According to DFT-HSE06, RbNaPtF6 (space group P312) has a volume of the unit cell (9 atoms) of 169.7 Å³ and a volume per atom of 18.86 Å³.
According to PBEsol+D3(BJ), Cu2ZnSiS2Te2 (space group C2) has a volume of the unit cell of 331.8 Å³, a number of formula units Z of 2 and a volume per atom of 20.74 Å³.